Calculated properties

When MnIn2F6 in P-1 is calculated with r2SCAN+U, the n-type DOS effective mass is 1.1 m_e, the effective conduction band density of states (300 K) is 2.8e+19 cm⁻³, the energy difference from the first conduction band to the next with the same spin is 1.45 eV, the hole effective mass is 2.6 m_e, the mdh* is 4.8 m_e and the VB effective density of states at 300 K is 2.7e+20 cm⁻³. We ran r2SCAN+rVV10 on C12H14CoLiN10O2 in C2/c, #15 and found that its n-type DOS effective mass is 14 m_e, its effective conduction band density of states (300 K) is 1.3e+21 cm⁻³, its gap to the next-higher conduction band is 0.00 eV, its hole effective mass is 9.4 m_e, its mdh* is 6.1 m_e and its VB effective density of states at 300 K is 3.7e+20 cm⁻³. When B2BaGeS6 in P1, #1 is calculated with r²SCAN, the n-type DOS effective mass is 3.0 m_e, the effective conduction band density of states (300 K) is 1.3e+20 cm⁻³, the gap to the next-higher conduction band is 0.31 eV, the hole effective mass is 2.4 m_e, the mdh* is 6.2 m_e and the VB effective density of states at 300 K is 3.9e+20 cm⁻³. We ran r2SCAN+rVV10 on GaGeSe in R-3m, #166 and found that its n-type DOS effective mass is 0.10 m_e, its effective conduction band density of states (300 K) is 8.5e+17 cm⁻³, its gap to the next-higher conduction band is 1.02 eV, its hole effective mass is 0.26 m_e, its mdh* is 0.53 m_e and its VB effective density of states at 300 K is 9.6e+18 cm⁻³. When BaLa2Se4 in I-42d, #122 is calculated with r2SCAN+rVV10, the n-type DOS effective mass is 0.85 m_e, the effective conduction band density of states (300 K) is 2e+19 cm⁻³, the gap to the next-higher conduction band is 0.00 eV, the hole effective mass is 1.0 m_e, the mdh* is 3.0 m_e and the VB effective density of states at 300 K is 1.3e+20 cm⁻³. We ran r²SCAN on Li4S8SbY3 in R-3m, #166 and found that its n-type DOS effective mass is 1.0 m_e, its effective conduction band density of states (300 K) is 2.6e+19 cm⁻³, its gap to the next-higher conduction band is 0.00 eV, its hole effective mass is 0.66 m_e, its mdh* is 2.1 m_e and its VB effective density of states at 300 K is 7.5e+19 cm⁻³. We ran r2SCAN+rVV10 on CmBr2Cl in Pm, #6 and found that its n-type DOS effective mass is 17 m_e, its effective conduction band density of states (300 K) is 1.8e+21 cm⁻³, its energy difference from the first conduction band to the next with the same spin is 0.00 eV, its hole effective mass is 2.9 m_e, its mdh* is 4.0 m_e and its VB effective density of states at 300 K is 2e+20 cm⁻³. We ran r²SCAN on copper(I) thiocyanate in P63mc, #186 and found that its n-type DOS effective mass is 2.2 m_e, its effective conduction band density of states (300 K) is 8.4e+19 cm⁻³, its gap to the next-higher conduction band is 0.60 eV, its hole effective mass is 1.1 m_e, its mdh* is 1.7 m_e and its VB effective density of states at 300 K is 5.6e+19 cm⁻³.